DFT results

| Formula | Symmetry | Functional | Result |
|---|---|---|---|
| MoIr2Ge3 | Pmc21 | r2SCAN | unscreened Drude ħω_p 2.97 eV; lowest of the three principal unscreened plasma energies 1.96 eV; lowest volume plasmon energy E_p 21.37 eV; absorptance averaged over the solar spectrum in the opaque limit 49 %; visible light transmission (VLT) through a 10 nm film 29 %; hyperbolic window width 0.00 eV |
| triclinic Y3BiO7 | P-1 | r2SCAN | dimensionless Fröhlich coupling strength for electrons 2.31; polaron binding energy E_pol (electron) 143 meV; electron polaron effective mass 1.3 m_0; average energy of the polar longitudinal-optic modes 60 meV |